DFT results

Compound; Symmetry; System; Functional; Result; expt.
cubic ordered Na₅.₅Li₂.₅Ba₇N₃; F4̄3m, No. 216; (100)-oriented surface, 2 Na termination above 2 Li and, on the other side, N termination above 4 Ba; r²SCAN; "average surface energy 0.25 J/m2; mean tensile surface stress τ (in-plane average) 0.3 N/m"; -
cubic Ti₂Rh₆B; Fm3̄m, No. 225; (100)-oriented surface, Ti₂Rh₂ termination above Rh₄B and, on the other side, Rh₄B termination above Ti₂Rh₂; r²SCAN; "average surface energy 2.56 J/m2; mean tensile surface stress τ (in-plane average) 2.2 N/m"; -
hexagonal LaCuIn; P6̄2m, No. 189; (0001)-oriented surface, Cu₂In₃ termination above La₃Cu and, on the other side, La₃Cu termination above Cu₂In₃; r²SCAN; "average surface energy 1.20 J/m2; mean tensile surface stress τ (in-plane average) 1.1 N/m"; -
cubic TiNb₃N₄; Pm3̄m, No. 221; (221)-oriented surface, a half-occupied layer of Nb₂N₂ termination above TiNbN₂; r²SCAN; "average surface energy 2.24 J/m2; mean tensile surface stress τ (in-plane average) 0.6 N/m"; -
Pt3Ga; I4/mcm; (110) surface, ending in Pt2Ga2 over Pt and, on the other side, ending in Pt over 2 Pt; r²SCAN; "average surface energy 1.91 J/m2; mean tensile surface stress τ (in-plane average) 2.4 N/m"; -
Sr2AgCuO4; P4/mmm; (110) surface, ending in AgCuO2 over O and, on the other side, ending in O over 2 Sr; r²SCAN; "average surface energy 1.10 J/m2; mean tensile surface stress τ (in-plane average) 2.0 N/m"; -
ScPtSn; P-62c; (11-22) surface, ending in half a plane of Pt over Pt and Sn and, on the other side, ending in half a plane of Pt over ScPt; r²SCAN; "average surface energy 1.22 J/m2; mean tensile surface stress τ (in-plane average) 1.8 N/m"; -
monoclinic In₃AsP₂; Cc, No. 9; (101)-oriented surface, In₃AsP₂ termination above In₃AsP₂; r2SCAN+rVV10; "average surface energy 0.79 J/m2; mean tensile surface stress τ (in-plane average) 0.5 N/m"; -
Fe2VGa; Fm-3m; (100) surface, ending in 2 Fe over VGa and, on the other side, ending in VGa over 2 Fe; r²SCAN; "average surface energy 2.35 J/m2; mean tensile surface stress τ (in-plane average) 3.8 N/m"; -
Mg2SnSiAs4; I-4; (110) surface, ending in MgSiAs2 over As and, on the other side, ending in As over MgSn; r2SCAN+rVV10; "average surface energy 0.81 J/m2; empty surface state depth below EC 0.55 eV; mean tensile surface stress τ (in-plane average) 0.7 N/m"; -
orthorhombic FeCoGe₄; Cmmm, No. 65; (110)-oriented surface, Ge termination above Co and, on the other side, Ge termination above Fe; r²SCAN; "average surface energy 1.44 J/m2; mean tensile surface stress τ (in-plane average) 1.2 N/m"; -
monoclinic Y₂Rh₂In₃; C2/m, No. 12; (001)-oriented surface, a half-occupied layer of In termination above In and, on the other side, a half-occupied layer of In termination above Y; r²SCAN; "average surface energy 1.21 J/m2; mean tensile surface stress τ (in-plane average) 1.2 N/m"; -
WMoNiB2; Imm2; (011) surface, ending in Ni over WB and, on the other side, ending in MoB over WB; r²SCAN; "average surface energy 3.56 J/m2; mean tensile surface stress τ (in-plane average) 4.0 N/m"; -
Be2SeS; I-42d; (103) surface, ending in half a plane of Be over Se; r²SCAN; "average surface energy 0.87 J/m2; empty surface state depth below EC 0.10 eV; mean tensile surface stress τ (in-plane average) 0.5 N/m"; -
trigonal CaIr₂O₆; P3̄1m, No. 162; (0001)-oriented surface, 3 O termination above 2 Ir and, on the other side, Ca termination above 3 O; r²SCAN; "average surface energy 0.92 J/m2; mean tensile surface stress τ (in-plane average) -3.3 N/m"; -
Ti3InN; Cmmm; (010) surface, ending in 2 In over 2 Ti and, on the other side, ending in 2 Ti over Ti; r²SCAN; "average surface energy 1.77 J/m2; mean tensile surface stress τ (in-plane average) 2.5 N/m"; -
orthorhombic Fe₅Ni₃; Cmmm, No. 65; (110)-oriented surface, 2 Fe termination above Ni and, on the other side, Ni termination above Fe; r²SCAN; "average surface energy 2.48 J/m2; mean tensile surface stress τ (in-plane average) 1.6 N/m"; -
tetragonal Y₅Mg₄Pd; P4/mmm, No. 123; (001)-oriented surface, Y termination above Pd and, on the other side, Mg termination above Y, Mg, Y and Mg; r²SCAN; "average surface energy 0.95 J/m2; mean tensile surface stress τ (in-plane average) 1.3 N/m"; -
Sr2MgZn4Sn3; P-4m2; (001) surface, ending in Sr over Sn and, on the other side, ending in Zn over MgSn; r²SCAN; "average surface energy 0.84 J/m2; mean tensile surface stress τ (in-plane average) -0.7 N/m"; -
rhombohedral nickel subselenide; -; (112̄0)-oriented surface, a half-occupied layer of Ni termination above 2 Se and, on the other side, a half-occupied layer of Ni termination above 2 Ni; r²SCAN; "average surface energy 1.11 J/m2; mean tensile surface stress τ (in-plane average) -0.1 N/m"; -
orthorhombic ordered Ga₀.₂Al₀.₈P; Imm2, No. 44; (152)-oriented surface, GaAl₄P₅ termination above GaAl₄P₅; r²SCAN; "average surface energy 1.02 J/m2; empty surface state depth below EC 0.43 eV; mean tensile surface stress τ (in-plane average) 0.6 N/m"; -
monoclinic NaGe₆As₆; C2/m, No. 12; (101̄)-oriented surface, As (out of GeAs) termination above As, Na, Ge, Ge, Ge (out of GeAs) and As and, on the other side, As (out of GeAs) termination above As, Ge, Ge, Ge (out of GeAs) and As; r²SCAN; "average surface energy 0.18 J/m2; mean tensile surface stress τ (in-plane average) 0.3 N/m"; -
ErCo2Si2; I4/mmm; (001) surface, ending in Si over 2 Co and, on the other side, ending in Er over Si; r²SCAN; "average surface energy 1.90 J/m2; mean tensile surface stress τ (in-plane average) 0.2 N/m"; -
cubic Gd₃ZnO; Pm3̄m, No. 221; (111)-oriented surface, a half-occupied layer of O termination above Gd₃Zn; r²SCAN; "average surface energy 1.00 J/m2; mean tensile surface stress τ (in-plane average) 0.2 N/m"; -
orthorhombic CuSnIrS₄; Imma, No. 74; (100)-oriented surface, Sn termination above S and, on the other side, S termination above CuIrS₂; r²SCAN; "average surface energy 0.72 J/m2; mean tensile surface stress τ (in-plane average) 0.2 N/m"; -
monoclinic Fe₆Ge₅; C2/m, No. 12; (001)-oriented surface, Fe termination above 2 Ge and, on the other side, 2 Ge termination above 2 Fe; r²SCAN; "average surface energy 1.29 J/m2; mean tensile surface stress τ (in-plane average) 1.1 N/m"; -
α-tungsten monocarbide; -; (101̄0)-oriented surface, W termination above C and, on the other side, C termination above W; r²SCAN; "average surface energy 3.96 J/m2; mean tensile surface stress τ (in-plane average) 3.0 N/m"; WC (P-6m2): mean surface energy = 2.8 J/m²
C15 GdFe₂; Fd3̄m, No. 227; (110)-oriented surface, GdFe termination above Fe and, on the other side, Fe termination above GdFe; r²SCAN; "average surface energy 1.61 J/m2; mean tensile surface stress τ (in-plane average) 0.8 N/m"; -
tetragonal ZnBeSi₂N₄; I4̄, No. 82; (102)-oriented surface, ZnBeSi₂N₃ termination above N and, on the other side, N termination above ZnBeSi₂N₃; r²SCAN; "average surface energy 2.48 J/m2; filled surface-state position with respect to the VB maximum 1.29 eV; empty surface state depth below EC 0.58 eV; mean tensile surface stress τ (in-plane average) -0.5 N/m"; -
hexagonal GdRh₃B₂; P6/mmm, No. 191; (101̄0)-oriented surface, GdRh termination above B and, on the other side, B termination above 2 Rh; r²SCAN; "average surface energy 2.09 J/m2; mean tensile surface stress τ (in-plane average) 1.1 N/m"; -
orthorhombic Pt₇Zn₁₂; Pbam, No. 55; (100)-oriented surface, Zn termination above 2 Zn and, on the other side, Zn termination above 3 Zn; r²SCAN; "average surface energy 1.20 J/m2; mean tensile surface stress τ (in-plane average) 2.1 N/m"; -
orthorhombic Sc₄Sb₃Se; Cmmm, No. 65; (010)-oriented surface, Sc₂Sb₂ termination above Sc₂SbSe and, on the other side, Sc₂SbSe termination above Sc₂Sb₂; r²SCAN; "average surface energy 0.56 J/m2; mean tensile surface stress τ (in-plane average) 1.5 N/m"; -